DFT results

We ran DFT-PBEsol on hexagonal Mn3Cu3Sn2 in P-6m2, No. 187 (remark: another spin order may be lower) and found that its net moment is 8.14 μB per formula unit.

When ZnAlSbTe in Pmn21 is calculated with DFT-r2SCAN, the net moment is 0.00 μB per formula unit.

We ran r2SCAN+rVV10 on Ag2HgAuCl6 in P1 and found that its net moment is 0.00 μB per formula unit.

When triclinic cupric dichromate in P-1, No. 2 is calculated with r2SCAN+U (remark: the magnetic order is undecided), the net moment is 1.0 μB per formula unit.

We ran HISS on orthorhombic CoMo3 in Immm, No. 71 (remark: another spin order may be lower) and found that its net moment is 2.33 μB per formula unit.

We ran DFT-r2SCAN on cubic PtGeSe in P213, No. 198 and found that its net moment is 0.00 μB per formula unit.

When rhombohedral BaPb3V4O12 in R-3, No. 148 is calculated with DFT-r2SCAN (remark: another spin order may be lower), the net moment is 2.0 μB per formula unit.

When tetragonal Ba2SrRuO6 in I4/m, No. 87 is calculated with mBEEF, the net moment is 2.0 μB per formula unit.

We ran DFT-r2SCAN on Chevrel phase CaMo6Se8 and found that its net moment is 0.00 μB per formula unit.

We ran r2SCAN+rVV10 on hexagonal zinc monoselenide and found that its net moment is 0.00 μB per formula unit.

When LiYPtGe in F-43m is calculated with DFT-PBE, the net moment is 0.00 μB per formula unit.

When tetragonal TeSe in P4/nmm, No. 129 is calculated with r2SCAN+rVV10, the net moment is 0.00 μB per formula unit.